DFT results

| Formula | Space group | System | Method | Result |
|---|---|---|---|---|
| SrIrNi | No. 74 | - | DFT (LDA) | mean density of states in a window of roughly ±0.2 eV centred on EF 0.744 states/eV per atom |
| CaFe2Si2N | No. 139 | - | hybrid DFT (HSE06) | mean density of states in a window of roughly ±0.2 eV centred on EF 0.267 states/eV per atom; spin polarisation in the vicinity of the Fermi level -37.03 %; shear modulus (VRH average) 44.34 GPa; Young's modulus (Voigt–Reuss–Hill average) 117.2 GPa; c11 116.8 GPa; c12 103.4 GPa |
| (10-10) Cu5In surface | No. 189 | d_slab = 4.0 Å | HISS | mean density of states in a window of roughly ±0.2 eV centred on EF 0.273 states/eV per atom |
| Y2ZnIn | No. 225 | (110) biaxial strain, ε∥ = +1.5%, ε⊥ = 0 | r²SCAN+SOC | mean density of states in a window of roughly ±0.2 eV centred on EF 0.651 states/eV per atom; average band velocity magnitude at EF 3.788 10⁵ m/s; E(ε) − E(0) 5.272 meV/atom; mean in-plane stress (negative in compression) 2.214 GPa |